{"formula": "low quartz (SiO2)", "xc": "DFT-LDA", "unit-cell volume (Z = 3) [Å³]": 111.0, "volume per atom [Å³]": 12.33}
{"formula": "Cd3HgS2Se2", "sg": "Cm", "xc": "Stillinger-Weber (force field)", "cell volume V [Å³]": 421.3, "number of formula units Z": 2}
{"formula": "CsPbTlCl6", "sg": "P312", "xc": "r²SCAN+SOC", "volume of the unit cell [Å³]": 342.5, "number of atoms in the cell": 9}
{"formula": "Au4InSb", "sg": "C2", "xc": "GGA-PBE", "cell volume [Å³]": 261.8, "number of formula units Z": 2}
{"formula": "Au3Al", "sg": "I4/mmm", "xc": "r²SCAN-L", "unit cell volume [Å³]": 137.1, "number of formula units Z": 2}
{"formula": "Mg2CaCl6", "sg": "C2/m", "xc": "PET-OMat-S+D3(BJ) (machine-learned potential)", "volume of the unit cell [Å³]": 429.7, "number of atoms in the cell": 18}
{"formula": "HfSn2C3", "sg": "P3m1", "xc": "r2SCAN meta-GGA", "cell volume V (6 atoms) [Å³]": 96.22}
{"formula": "InAl2P3", "sg": "I-4m2", "xc": "PET-OMAD-S (machine-learned potential)", "cell volume V (Z = 2) [Å³]": 263.7}
{"formula": "Ni2MnIn", "sg": "Fm-3m", "xc": "HSE06 hybrid DFT", "cell volume [Å³]": 228.8, "number of formula units Z": 4, "volume per atom [Å³]": 14.30}
{"formula": "CCl3F3Si", "sg": "C2/m", "xc": "r²SCAN+rVV10+SOC", "cell volume V (32 atoms) [Å³]": 642.9}
{"formula": "Cs2TcBr5F", "sg": "I4mm", "xc": "r²SCAN+rVV10", "cell volume [Å³]": 583.2, "number of atoms in the cell": 18}
{"formula": "Tl2Cu3SnO6", "sg": "P-3m1", "xc": "r²SCAN+U+rVV10", "volume of the unit cell (12 atoms) [Å³]": 177.7}
{"formula": "AgUF6", "sg": "P4_2/m", "xc": "r²SCAN+U", "unit cell volume (16 atoms) [Å³]": 233.0, "volume per atom [Å³]": 14.56}
{"formula": "Ca8Bi3PO2", "sg": "Amm2", "xc": "MACE-MPA-0 (machine-learned potential)", "conventional cell volume [Å³]": 735.2, "number of atoms in the cell": 28, "volume per atom [Å³]": 26.26}
{"formula": "Mo3Ni", "sg": "Pm-3m", "xc": "PET-OMat-S (machine-learned potential)", "unit-cell volume (Z = 1) [Å³]": 57.83}
{"formula": "Pd3Ta2S8", "sg": "P-3m1", "xc": "rVV10", "cell volume [Å³]": 322.7, "number of atoms in the cell": 13, "volume per atom [Å³]": 24.82}